Within r2SCAN+rVV10, the orthorhombic SrZrO3(010)/hexagonal MoN(10-10) interface (remark: this method missed its lab check) is found to have an electronic permittivity of the film along the normal of 4.25.

Within r2SCAN+rVV10, the cubic BN(110)/fcc Rh(110) interface (remark: this method missed its lab check) is found to have an electronic permittivity of the film along the normal of 4.47.